According to optB86b-vdW, the (100) surface of ScTiN in Pnma (10.6 Å film) (remark: doubtful: it includes the strain energy of another functional's geometry) has a surface energy per unit area of 1.96 J/m².
According to r2SCAN+rVV10, a (11-22) slab of Be13SnTe14 in P3m1 (remark: perhaps lowered by a distortion) has a surface energy per unit area of 0.58 J/m².